DFT results

orthorhombic ScYPtGa in Amm2 was studied in LDA, where its volume of the unit cell equals 158.2 Å³ and its number of atoms in the cell equals 8. BaSrH3NO6 in P-6 was studied in PW91, where its volume of the unit cell (12 atoms) equals 150.1 Å³. Within GGA-PBEsol, IrPt4 in Immm is found to have a volume of the unit cell (Z = 2) of 148.2 Å³. Within PET-OMAD-S (machine-learned potential), rhombohedral Al3V3N8 in R-3m is found to have a volume of the unit cell (hexagonal axes, Z = 3) of 402.0 Å³.